HSE06 with spin–orbit coupling predicts that mobile holes (h⁺) in B₈O (Cm, No. 8) has a Seebeck coefficient at 300 K (doping 1e+18 per cm³) of 420 μV/K, a Seebeck coefficient at 300 K (doping 1e+19 per cm³) of 230 μV/K, a Seebeck coefficient at 300 K (doping 1e+20 per cm³) of 78 μV/K and a Seebeck coefficient at 300 K (doping 1e+21 per cm³) of 71 μV/K.